Simulation summary

AuGe2S2 [C2/m], holes; r2SCAN+SOC (remark: The undoped crystal's own electrons and holes change the coefficient by 10 μV/K or more up to 10²¹ per cm³ at 300 K, up to 10²¹ at 600 K and up to 10²¹ at 900 K, and the second set's often at heavier doping and lower temperature too. Those values hang on the overlap, and on giving electrons and holes the same relaxation time. r2SCAN can close a real gap. HSE06 gives these bands no gap); highest power factor over relaxation time (900 K) 7.1 ×10¹⁰ W/(m K² s)
CdSe [Fm-3m], electrons; r2SCAN+SOC (remark: The undoped crystal's own electrons and holes change the coefficient by 10 μV/K or more up to 10¹⁹ per cm³ at 300 K, up to 10²⁰ at 600 K and up to 10²⁰ at 900 K, and the second set's often at heavier doping and lower temperature too. Those values, of which some even have their sign reversed, hang on the overlap, and on giving electrons and holes the same relaxation time. r2SCAN can close a real gap. HSE06 gives these bands a gap of 0.27 eV); highest power factor over relaxation time (300 K) 4.4 ×10¹⁰ W/(m K² s); highest power factor over relaxation time (600 K) 12 ×10¹⁰ W/(m K² s); highest power factor over relaxation time (900 K) 23 ×10¹⁰ W/(m K² s)
rubidium platinum arsenide (Rb2PtAs2) [Cmcm], hole carriers; HSE06+SOC; highest power factor over relaxation time (300 K) 26 ×10¹⁰ W/(m K² s); highest power factor over relaxation time (600 K) 34 ×10¹⁰ W/(m K² s); highest power factor over relaxation time (900 K) 38 ×10¹⁰ W/(m K² s)
Lu2Ge2O7 [C2/m], hole carriers; r2SCAN+SOC (remark: The holes are so heavy that they may hop rather than move in bands, which the calculation assumes); highest power factor over relaxation time (300 K) 12 ×10¹⁰ W/(m K² s); highest power factor over relaxation time (600 K) 12 ×10¹⁰ W/(m K² s); highest power factor over relaxation time (900 K) 12 ×10¹⁰ W/(m K² s)
SnTiCa2Si2O10 [P-1], hole carriers; HSE06+SOC; highest power factor over relaxation time (300 K) 16 ×10¹⁰ W/(m K² s); highest power factor over relaxation time (600 K) 20 ×10¹⁰ W/(m K² s); highest power factor over relaxation time (900 K) 22 ×10¹⁰ W/(m K² s)
Bi3SbSe6 [P2_1/m], hole carriers; HSE06+SOC; highest power factor over relaxation time (300 K) 9.3 ×10¹⁰ W/(m K² s); highest power factor over relaxation time (600 K) 14 ×10¹⁰ W/(m K² s); highest power factor over relaxation time (900 K) 19 ×10¹⁰ W/(m K² s)
gamma-Mg2GeO4, hole carriers; r2SCAN+SOC; highest power factor over relaxation time (300 K) 32 ×10¹⁰ W/(m K² s); highest power factor over relaxation time (600 K) 56 ×10¹⁰ W/(m K² s); highest power factor over relaxation time (900 K) 68 ×10¹⁰ W/(m K² s)
copper zinc indium sulfide (CuZn3InS5) [P1], hole carriers; HSE06+SOC; highest power factor over relaxation time (with a coefficient of at least 100 microvolt per K, 300 K) 7.9 ×10¹⁰ W/(m K² s)
BaSb2Xe5F22 [Fmmm], conduction electrons; HSE06+SOC; highest power factor over relaxation time (300 K) 3.9 ×10¹⁰ W/(m K² s); highest power factor over relaxation time (600 K) 6.6 ×10¹⁰ W/(m K² s); highest power factor over relaxation time (900 K) 6.8 ×10¹⁰ W/(m K² s)
AlLaTeO6 [P-31c], conduction electrons; r2SCAN+SOC; highest power factor over relaxation time (300 K) 3.5 ×10¹⁰ W/(m K² s); highest power factor over relaxation time (600 K) 8.6 ×10¹⁰ W/(m K² s); highest power factor over relaxation time (900 K) 13 ×10¹⁰ W/(m K² s)
Mg2Si5N8 [Cc], hole carriers; r2SCAN+SOC; highest power factor over relaxation time (300 K) 13 ×10¹⁰ W/(m K² s); highest power factor over relaxation time (600 K) 20 ×10¹⁰ W/(m K² s); highest power factor over relaxation time (900 K) 21 ×10¹⁰ W/(m K² s)
epsilon-V4Ag2O11 [C2/m], conduction electrons; HSE06+SOC; highest power factor over relaxation time (300 K) 10 ×10¹⁰ W/(m K² s); highest power factor over relaxation time (600 K) 17 ×10¹⁰ W/(m K² s); highest power factor over relaxation time (900 K) 21 ×10¹⁰ W/(m K² s)
ordered In0.875Ga0.125P [F-43m], conduction electrons; HSE06+SOC; highest power factor over relaxation time (300 K) 1.2 ×10¹⁰ W/(m K² s); highest power factor over relaxation time (600 K) 3.3 ×10¹⁰ W/(m K² s); highest power factor over relaxation time (900 K) 7.0 ×10¹⁰ W/(m K² s)
SrAgTeF [P4/nmm], electrons; HSE06+SOC; highest power factor over relaxation time (300 K) 2.0 ×10¹⁰ W/(m K² s); highest power factor over relaxation time (600 K) 5.4 ×10¹⁰ W/(m K² s); highest power factor over relaxation time (900 K) 9.5 ×10¹⁰ W/(m K² s)
InSrAsO [P6_3mc], conduction electrons; r2SCAN+SOC; highest power factor over relaxation time (with a coefficient of at least 100 microvolt per K, 600 K) 4.7 ×10¹⁰ W/(m K² s); highest power factor over relaxation time (with a coefficient of at least 100 microvolt per K, 900 K) 10 ×10¹⁰ W/(m K² s)
CuRhS2 [R-3m], electrons; r2SCAN+SOC (remark: The undoped crystal's own electrons and holes change the coefficient by 10 μV/K or more up to 10¹⁹ per cm³ at 900 K, and the second set's often at heavier doping and lower temperature too. Those values hang on the gap, and on giving electrons and holes the same relaxation time. r2SCAN usually makes a gap too narrow. HSE06 gives these bands a gap of 1.65 eV); highest power factor over relaxation time (with a coefficient of at least 100 microvolt per K, 600 K) 46 ×10¹⁰ W/(m K² s)